Calculated properties

r2SCAN gives tetragonal NiPd<sub>2</sub>Pt (P4/mmm, #123) a L* value of 87, an a* (CIELAB colour) of 1, a CIELAB b* of 5 and a C* (CIELAB color) of 5. r2SCAN gives monoclinic Y<sub>3</sub>Cu<sub>2</sub>Al<sub>4</sub> (C2/m, #12) a L* value of 74, an a* (CIELAB colour) of 5, a CIELAB b* of 7 and a C* (CIELAB color) of 9. r2SCAN gives orthorhombic MoRh<sub>2</sub>Ir (Cmcm, #63) a L* value of 85, an a* (CIELAB colour) of 1, a CIELAB b* of -3 and a C* (CIELAB color) of 3. r2SCAN predicts that tetragonal Y<sub>2</sub>Cu<sub>3</sub>AgGe<sub>4</sub> (P-4m2, #115) has a L* value of 78, an a* (CIELAB colour) of 2, a CIELAB b* of 1 and a C* (CIELAB color) of 2. r2SCAN gives orthorhombic Mg<sub>5</sub>Pd<sub>6</sub>Sn (Cmmm, #65) a L* value of 81, an a* (CIELAB colour) of 3, a CIELAB b* of 19 and a C* (CIELAB color) of 20. r²SCAN+rVV10 predicts that La6BiAs2Se3 (C2/m) has a L* value of 59, an a* (CIELAB colour) of -5, a CIELAB b* of -2 and a C* (CIELAB color) of 6. r2SCAN predicts that cubic Sc<sub>4</sub>RhGa<sub>12</sub> (Im-3m, #229) has a L* value of 79, an a* (CIELAB colour) of 0.00, a CIELAB b* of 2 and a C* (CIELAB color) of 2. r2SCAN predicts that tetragonal Nb<sub>2</sub>WZn (P4/mmm, #123) has a L* value of 81, an a* (CIELAB colour) of 3, a CIELAB b* of 2 and a C* (CIELAB color) of 3. r2SCAN gives tetragonal Mg<sub>2</sub>ZrRh (P4mm, #99) a L* value of 73, an a* (CIELAB colour) of 9, a CIELAB b* of -6 and a C* (CIELAB color) of 11. r2SCAN gives tetragonal Sr<sub>2</sub>YRh<sub>4</sub>Sb<sub>3</sub> (P-4m2, #115) a L* value of 72, an a* (CIELAB colour) of 4, a CIELAB b* of 0.00 and a C* (CIELAB color) of 4. r2SCAN predicts that cubic Co<sub>7</sub>Ir (Fm-3m, #225) has a L* value of 84 and an a* (CIELAB colour) of -2. r2SCAN predicts that tetragonal ordered LaAu<sub>2</sub>Ge<sub>0.5</sub>Si<sub>1.5</sub> (P-4m2, #115) has a L* value of 78, an a* (CIELAB colour) of -2, a CIELAB b* of 0.00 and a C* (CIELAB color) of 2. r2SCAN predicts that monoclinic Ag<sub>6</sub>Zn<sub>5</sub> (C2/m, #12) has a L* value of 90, an a* (CIELAB colour) of 2, a CIELAB b* of 2 and a C* (CIELAB color) of 3. r2SCAN gives tetragonal NbPd<sub>12</sub>Zn<sub>3</sub> (P4/mmm, #123) a L* value of 84, an a* (CIELAB colour) of -2, a CIELAB b* of 8 and a C* (CIELAB color) of 8. r2SCAN gives monoclinic Y<sub>2</sub>VMoSi<sub>2</sub>C (Cm, #8) a L* value of 76, an a* (CIELAB colour) of 1, a CIELAB b* of 3 and a C* (CIELAB color) of 3. r2SCAN predicts that orthorhombic ScMg<sub>2</sub>In<sub>4</sub> (Cmmm, #65) has a L* value of 85, an a* (CIELAB colour) of -2, a CIELAB b* of 1 and a C* (CIELAB color) of 3. r2SCAN gives orthorhombic CaLaPdGa (Amm2, #38) a L* value of 79, an a* (CIELAB colour) of -4, a CIELAB b* of 4 and a C* (CIELAB color) of 5. r2SCAN gives Sr2Ru2Ga2C (C2/m) a L* value of 72, an a* (CIELAB colour) of 0.00, a CIELAB b* of -1 and a C* (CIELAB color) of 1. r2SCAN predicts that Ni2In2Ga (Immm) has a L* value of 76, an a* (CIELAB colour) of 1, a CIELAB b* of 3 and a C* (CIELAB color) of 4. r2SCAN gives tetragonal Ir<sub>2</sub>FeAl (P4/mmm, #123) a L* value of 76, an a* (CIELAB colour) of 0.00, a CIELAB b* of -1 and a C* (CIELAB color) of 1. r2SCAN gives orthorhombic LaYAl<sub>3</sub> (Cmcm, #63) a L* value of 74, an a* (CIELAB colour) of 2, a CIELAB b* of -2 and a C* (CIELAB color) of 3. r2SCAN gives monoclinic Ag<sub>2</sub>Zn<sub>8</sub>Al (C2/m, #12) a L* value of 93, an a* (CIELAB colour) of 1, a CIELAB b* of 4 and a C* (CIELAB color) of 4. r2SCAN gives tetragonal Mg<sub>2</sub>Rh<sub>2</sub>PdZn<sub>5</sub> (P4/mbm, #127) a L* value of 78, an a* (CIELAB colour) of 2, a CIELAB b* of 11 and a C* (CIELAB color) of 11. r2SCAN predicts that cubic Ba<sub>2</sub>ThIrO<sub>6</sub> (Fm-3m, #225) has a L* value of 46, an a* (CIELAB colour) of -3, a CIELAB b* of -2 and a C* (CIELAB color) of 3. r2SCAN predicts that monoclinic Hf<sub>2</sub>TiN<sub>2</sub> (C2/m, #12) has a L* value of 76, an a* (CIELAB colour) of 1, a CIELAB b* of 2 and a C* (CIELAB color) of 2. r2SCAN predicts that orthorhombic Dy<sub>2</sub>Ni<sub>3</sub>B<sub>6</sub> (Cmmm, #65) has a L* value of 77, an a* (CIELAB colour) of 4, a CIELAB b* of 5 and a C* (CIELAB color) of 6. r2SCAN gives monoclinic Ag<sub>5</sub>AsO<sub>6</sub> (C2/m, #12) a L* value of 47, an a* (CIELAB colour) of 3, a CIELAB b* of 1 and a C* (CIELAB color) of 4. r2SCAN predicts that hexagonal MgAg<sub>2</sub>Ga<sub>6</sub> (P6/mmm, #191) has a L* value of 95, an a* (CIELAB colour) of 0.00, a CIELAB b* of 2 and a C* (CIELAB color) of 2. r2SCAN predicts that tetragonal Ti<sub>2</sub>CrAg (P4/mmm, #123) has a L* value of 79, an a* (CIELAB colour) of 1, a CIELAB b* of 2 and a C* (CIELAB color) of 3. r2SCAN gives Sr3Au4P2 (C2/m) a L* value of 73, an a* (CIELAB colour) of -4, a CIELAB b* of 2 and a C* (CIELAB color) of 5. r²SCAN+rVV10 gives rhombohedral CaHf<sub>4</sub>Se<sub>8</sub> (R-3m, #166) a L* value of 64, an a* (CIELAB colour) of -9, a CIELAB b* of -4 and a C* (CIELAB color) of 10. r2SCAN gives orthorhombic Ta<sub>12</sub>Sn<sub>3</sub>As (Pmmm, #47) a L* value of 79, an a* (CIELAB colour) of 0.00, a CIELAB b* of 2 and a C* (CIELAB color) of 3.